First-principles data

At the r2SCAN level, tetragonal Ag1 Cu1 Ge1 Hg1 S4 [I4̄] shows a mean phonon frequency (Ag) of 71 cm-1, a mean phonon frequency (Cu) of 114 cm-1, a mean phonon frequency (Hg) of 53 cm-1, a mean phonon frequency (Ge) of 198 cm-1 and a mean phonon frequency (S) of 255 cm-1.
At the r²SCAN+rVV10 level, monoclinic O5 Pd1 Te2 [C2/c] shows a mean phonon frequency (Pd) of 176 cm-1, a mean phonon frequency (Te) of 182 cm-1 and a mean phonon frequency (O) of 417 cm-1.
According to r2SCAN, rhombohedral I6 O18 Rb2 Zr1 [R3̄] has a mean phonon frequency (Rb) of 78 cm-1, a mean phonon frequency (Zr) of 221 cm-1, a mean phonon frequency (I) of 192 cm-1 and a mean phonon frequency (O) of 402 cm-1.
According to r²SCAN+rVV10, trigonal As1 Ge1 P1 Si1 [P3m1] has a mean phonon frequency (Ge) of 202 cm-1, a mean phonon frequency (Si) of 334 cm-1, a mean phonon frequency (As) of 178 cm-1 and a mean phonon frequency (P) of 278 cm-1.
At the r²SCAN+rVV10 level, Rb2P2S6 [Immm] shows a mean phonon frequency (Rb) of 69 cm-1, a mean phonon frequency (P) of 403 cm-1 and a mean phonon frequency (S) of 231 cm-1.
According to r2SCAN, trigonal Mg1 N2 Zn2 [P3̄m1] has a mean phonon frequency (Mg) of 251 cm-1, a mean phonon frequency (Zn) of 176 cm-1 and a mean phonon frequency (N) of 447 cm-1.
At the r²SCAN+rVV10 level, rhombohedral Cd4 S3 Te1 [R3m] shows a mean phonon frequency (Cd) of 98 cm-1, a mean phonon frequency (Te) of 116 cm-1 and a mean phonon frequency (S) of 240 cm-1.
According to r²SCAN+rVV10, orthorhombic Cs1 Ho1 Te3 Zn1 [Cmcm] has a mean phonon frequency (Cs) of 55 cm-1, a mean phonon frequency (Ho) of 92 cm-1, a mean phonon frequency (Zn) of 128 cm-1 and a mean phonon frequency (Te) of 101 cm-1.